{"formula": "A15 Nb3Au(111)/monoclinic Ba2Bi2O5(100) interface", "xc": "r²SCAN+rVV10", "shortest nearest-neighbour distance across the interface [Å]": 1.80, "interface dipole potential [eV]": 0.501}
{"formula": "orthorhombic strontium hafnate (001)/cubic indium antimonide (110) interface", "xc": "r²SCAN+rVV10", "shortest nearest-neighbour distance across the interface [Å]": 2.16}
{"formula": "tetragonal iron platinum (101)/rhombohedral RbPrSe2(10-14) interface", "xc": "r²SCAN+rVV10", "shortest nearest-neighbour distance across the interface [Å]": 2.47, "interface dipole potential [eV]": 1.61}
{"formula": "Pnma SrY2O4(001) on P41212 SiO2(100)", "xc": "r²SCAN+rVV10", "shortest nearest-neighbour distance across the interface [Å]": 1.59}
{"formula": "P63/mmc NbSe2(0001) on P4/mmm FePt(101)", "xc": "r²SCAN+rVV10", "shortest nearest-neighbour distance across the interface [Å]": 2.48}
{"formula": "L12 TmIn3(100)/cubic barium sulfide (100) interface", "xc": "r²SCAN+rVV10", "shortest nearest-neighbour distance across the interface [Å]": 2.75, "interface dipole potential [eV]": 1.52}
{"formula": "tetragonal BaAu2O4(112)/tetragonal nickel fluoride (110) interface", "xc": "r²SCAN+rVV10", "shortest nearest-neighbour distance across the interface [Å]": 1.88}
{"formula": "full-Heusler Co2MnAl(100)/tetragonal bismuth oxychloride (001) interface", "xc": "r²SCAN+rVV10", "shortest nearest-neighbour distance across the interface [Å]": 2.38}
{"formula": "tetragonal CoPt(100)/monoclinic alumina(100) interface", "xc": "r²SCAN+rVV10", "shortest nearest-neighbour distance across the interface [Å]": 2.27, "interface dipole potential [eV]": 0.76}
{"formula": "fcc copper(110)/monoclinic SrBiO3(10-1) interface", "xc": "r²SCAN+rVV10", "shortest nearest-neighbour distance across the interface [Å]": 1.88, "interface dipole potential [eV]": 0.778}
{"formula": "Fm-3m Rh(100) on P63/mmc InGaO3(11-20)", "xc": "r²SCAN+rVV10", "shortest nearest-neighbour distance across the interface [Å]": 2.13, "interface dipole potential [eV]": 1.09}
{"formula": "Co2Si-type dinickel germanide (001)/rhombohedral yttrium oxyfluoride (01-12) interface, lattice match 2", "xc": "r²SCAN+rVV10", "shortest nearest-neighbour distance across the interface [Å]": 1.88, "interface dipole potential [eV]": 0.899}